First-principles data

CdLiNaO2 in P3m1, -3% isotropic strain within the (11-20) plane; r2SCAN; lattice constant a 3.328 Å; lattice constant c 6.047 Å; density 4.864 g/cm³; mean distance to the nearest neighbour 2.104 Å; shortest distance from O to its first shell of neighbours 1.920 Å; longest distance from O to its first shell of neighbours 2.381 Å
Sn3NiCa in Cmmm; r2SCAN; colour CIELAB (L*) 77; colour CIELAB (a*) 0.00; colour CIELAB (b*) 0.00; colour CIELAB (C*) 0.00
FeTaTe4 in C2/m; r2SCAN+rVV10; shortest contact between layers 3.82 Å
Zn3SSe2 in Cc, (010)-oriented surface, thickness t = 5.9 Å; HSE06; theoretical smallest direct gap 3.035 eV
In0.5Al0.3125Ga0.1875P/In0.5Al0.5P interface, coherently strained to (001)-oriented GaAs; HSE06 with spin–orbit coupling; electron barrier from the first layer into the second -0.106 eV; hole barrier from the first layer into the second 0.102 eV; theoretical first layer's gap 2.17 eV; theoretical second layer's gap 2.16 eV
Pd2Te in Pnma; r2SCAN; colour CIELAB (L*) 75; colour CIELAB (b*) 5; colour CIELAB (C*) 5
VPu2Na3Se6 in C2/m; r2SCAN; states at Fermi level with spin-orbit coupling 0.31 per eV per atom
ScSb3Te6 in R-3m; r2SCAN+rVV10; bulk modulus 30 GPa
Cr2MnNiO6 in R3; r2SCAN+U; rms displacement at 298 K (Ni, c) 0.063 Å; rms displacement at 298 K (Ni, perpendicular to c) 0.059 Å; rms displacement at 298 K (Mn, c) 0.051 Å; rms displacement at 298 K (Mn, perpendicular to c) 0.050 Å; rms displacement at 298 K (Cr, c) 0.053 Å; rms displacement at 298 K (Cr, perpendicular to c) 0.052 Å
Ag2Ni3F8 in C2/m; r2SCAN+U; electron effective mass 0.53 electron masses
glassy O0.625Al0.25Si0.125, N_i, arithmetic mean over sites, Fermi level at E_V, with respect to molecular N2; HSE06 (remark: this method failed its lab check; a learned potential made the glass; HSE06 spreads holes too much in silica); formation energy (charge +1) 1.94 eV; formation energy (charge 0) 3.77 eV; formation energy (charge -1) 6.75 eV; formation energy (charge -2) 10.12 eV
BiBa2SbTe5 in Cmc21; r2SCAN+rVV10; resistivity times mean free path along worst axis 563 ×10⁻¹⁶ Ω m²
CePN3 in Cmcm; r2SCAN; energy above hull 0.0 meV/atom; cohesive energy 5.64 eV/atom; density 5.37 g/cm³
Hf2FeLiO6 in R3; r2SCAN; lowest optical phonon at the zone centre (negative if imaginary) 122.6 cm⁻¹
AlNiZr2 in P-1; r2SCAN; elastic constant (C11) 173 GPa; elastic constant (C12) 96.9 GPa; elastic constant (C13) 92.0 GPa; elastic constant (C22) 208 GPa; elastic constant (C23) 81.2 GPa; elastic constant (C33) 201 GPa
BaCaBeSb2 in Cmc21, at 1.5 GPa; HSE06; theoretical smallest direct gap 0.752 eV
Hf2WPd in P4/mmm, +1.5% uniaxial strain along [110]; TPSS; density of states within about 0.2 eV of the Fermi level 0.691 states/eV per atom; mean Fermi velocity 4.327 10⁵ m/s
η-carbide Mn3Mo3C; r2SCAN; formation energy -0.05 eV per atom
CuCoSc in Imma; r2SCAN; shear modulus 51.6 GPa; Young's modulus 136 GPa; Poisson ratio 0.32; density 6.53 g/cm³; hydrostatic bulk modulus 125 GPa; universal anisotropy index 0.75
monoclinic hafnia in P21/c, (Sn_Hf + In_Hf) complex; HSE06 (remark: the host may rearrange around In_Hf–Sn_Hf(+1)); transition level above valence band (+1/0) 0.33 eV; transition level below conduction band (+1/0) 5.35 eV
GaAl2P3 in P3m1; HSE06; theoretical band gap 2.26 eV
ZnHo2S4 in Pnma; r2SCAN; static dielectric constant 13.4
Li3IrO4 in Cmmm; HSE06 (remark: not the ground state); theoretical band gap 1.74 eV
Zr2RhNi6 in C2/m, (001) surface, 18.0 Å film; BEEF-vdW; theoretical band gap 0.00 eV